Computed values

MgHf3H8 (Pm-3m)
functional: DFT (r2SCAN)
unit-cell volume: 102.7 Å³
number of atoms in the cell: 12